the yttrium hafnium zirconium nitride Y4HfZrN6 (#12) was studied in DFT-PBEsol, where its aggregate compressional wave velocity VP equals 7.369 km/s, its transverse wave speed cT in a polycrystalline solid equals 4.491 km/s and its ΘD (elastic) equals 624.7 K.

the scandium nickel antimonide ScNi4Sb (#216) was studied in DFT-PBEsol, where its aggregate compressional wave velocity VP equals 5.511 km/s, its transverse wave speed cT in a polycrystalline solid equals 2.816 km/s and its ΘD (elastic) equals 397.5 K.